First-principles data

## PtCoO2(01-12)/hexagonal NbN(10-10) interface
r²SCAN+rVV10 results
work of interfacial separation: 2.57 J/m²
shortest interfacial contact distance: 1.98 Å
contact potential Vc: -0.42 eV

## HfN(100)/AgInTe2(110) interface, fit 2
r²SCAN+rVV10 results
remark: this method failed a lab check: work of separation
work of interfacial separation: 1.33 J/m²

## Li(110) on top of TaN-terminated ε-Fe2N-structured Ta2N(−12−11)
r²SCAN+rVV10 results
work of separation (WoS): 2.23 J/m²
work of adhesion (capped at twice the metal surface energy): 1.10 J/m²
contact angle θ: 0 °
equilibrium interfacial distance d0: 2.13 Å

## Y2MoO6(100)/NaErS2(10-14) interface
r²SCAN+rVV10 results
work of interfacial separation: 0.92 J/m²
shortest interfacial contact distance: 2.25 Å
interfacial dipole energy: -0.06 eV

## AlB2-type YSi2(10-11)/YScO3(100) interface
r²SCAN+rVV10 results
remark: this method failed a lab check: work of separation
work of interfacial separation: 1.36 J/m²

## Ni2Ge(101)/WSi2(110) interface
r²SCAN+rVV10 results
work of interfacial separation: 3.89 J/m²
shortest interfacial contact distance: 2.21 Å
contact potential Vc: 0.474 eV

## Ni(100)/AlF3(01-12) interface
r²SCAN+rVV10 results
remark: this method failed a lab check: work of separation
work of interfacial separation: 0.53 J/m²

## Sn(100) on top of rock salt-structured ZrN(001)
r²SCAN+rVV10 results
work of separation (WoS): 1.60 J/m²
work of adhesion (capped at twice the metal surface energy): 1.19 J/m²
contact angle θ: 0 °
equilibrium interfacial distance d0: 2.75 Å

## Cmcm DyCl3(001) on Pm-3m BaSnO3(100)
r²SCAN+rVV10 results
work of interfacial separation: 0.270 J/m²
shortest interfacial contact distance: 2.86 Å
interfacial dipole energy: -0.315 eV

## Ca(111)/SrIn2P2(0001) interface
r²SCAN+rVV10 results
remark: this method failed a lab check: work of separation
work of interfacial separation: 2.39 J/m²

## LiZnP(110)/SnO2(110) interface, fit 2
r²SCAN+rVV10 results
work of interfacial separation: 1.30 J/m²
shortest interfacial contact distance: 1.71 Å
interfacial dipole energy: -1.71 eV

## trigonal La2O3(01-11)/MgTe(10-10) interface
r²SCAN+rVV10 results
work of interfacial separation: 0.768 J/m²
shortest interfacial contact distance: 1.93 Å
interfacial dipole energy: -1.72 eV

## CuS(0001)/LaCu2(0001) interface
r²SCAN+rVV10 results
work of interfacial separation: 3.80 J/m²
shortest interfacial contact distance: 2.62 Å
contact potential Vc: 0.91 eV

## RuAl2(101)/SrN2O6(100) interface
r²SCAN+rVV10 results
work of interfacial separation: 1.68 J/m²
shortest interfacial contact distance: 1.78 Å
interfacial dipole energy: -0.24 eV

## R-3m PtCoO2(01-12) on Fd-3m Ti2C(110)
r²SCAN+rVV10 results
work of interfacial separation: 3.67 J/m²
shortest interfacial contact distance: 1.88 Å
contact potential Vc: 1.46 eV

## YSb(100)/B2O3(01-11) interface
r²SCAN+rVV10 results
remark: this method failed a lab check: work of separation
work of interfacial separation: 0.56 J/m²

## P-6m2 TaN(10-11) on R-3m NaErS2(10-14)
r²SCAN+rVV10 results
remark: this method failed a lab check: work of separation
work of interfacial separation: 2.36 J/m²

## P4/nmm BaZrN2(001) on P63/mmc BN(0001)
r²SCAN+rVV10 results
work of interfacial separation: 0.386 J/m²
shortest interfacial contact distance: 3.29 Å
interfacial dipole energy: 0.121 eV

## R-3m Ba2NF(0001) on C2/c Y2SiO5(10-1)
r²SCAN+rVV10 results
work of interfacial separation: 1.14 J/m²
shortest interfacial contact distance: 2.17 Å
interfacial dipole energy: -0.818 eV

## RbDyO2(0001)/rhombohedral InSe(0001) interface
r²SCAN+rVV10 results
work of interfacial separation: 0.293 J/m²
shortest interfacial contact distance: 3.62 Å
interfacial dipole energy: -2.60 eV

## Ir3Si(001)/YTaO4(001) interface
r²SCAN+rVV10 results
remark: this method failed a lab check: work of separation
work of interfacial separation: 1.66 J/m²

## MnSb(10-10)/Ba2CaWO6(112) interface
r²SCAN+rVV10 results
remark: this method failed a lab check: work of separation
work of interfacial separation: 0.987 J/m²

## cubic LaAlO3(100)/Ag2ZnSnS4(001) interface
r²SCAN+rVV10 results
work of interfacial separation: 0.899 J/m²
shortest interfacial contact distance: 2.42 Å
interfacial dipole energy: 0.256 eV

## Ta2Si(112)/Al(111) interface
r²SCAN+rVV10 results
work of interfacial separation: 3.29 J/m²
shortest interfacial contact distance: 2.51 Å
contact potential Vc: -0.280 eV

## Cu6Sn5(100)/AlF3(10-14) interface
r²SCAN+rVV10 results
remark: this method failed a lab check: work of separation
work of interfacial separation: 0.30 J/m²

## Pm-3m SrHg(110) on Fm-3m SrF2(110)
r²SCAN+rVV10 results
remark: this method failed a lab check: work of separation
work of interfacial separation: 0.864 J/m²

## CoSi(100)/Ru(10-10) interface
r²SCAN+rVV10 results
work of interfacial separation: 4.51 J/m²
shortest interfacial contact distance: 2.25 Å
contact potential Vc: -0.215 eV

## Cs(100)/PrOI(001) interface
r²SCAN+rVV10 results
remark: this method failed a lab check: work of separation
work of interfacial separation: 0.17 J/m²

## Cmcm InPO4(010) on P63/m Ca5P3O12F(11-20)
r²SCAN+rVV10 results
work of interfacial separation: 1.27 J/m²
shortest interfacial contact distance: 2.01 Å
interfacial dipole energy: 2.19 eV

## Lu(10-10)/WC(10-10) interface
r²SCAN+rVV10 results
work of interfacial separation: 4.28 J/m²
shortest interfacial contact distance: 2.36 Å
contact potential Vc: -1.82 eV

## VH2(110)/AgAlO2(10-10) interface
r²SCAN+rVV10 results
remark: this method failed a lab check: work of separation
work of interfacial separation: 1.99 J/m²

## Fm-3m Pt(111) on R-3 La4Ti3O12(0001)
r²SCAN+rVV10 results
remark: this method failed a lab check: work of separation
work of interfacial separation: 1.11 J/m²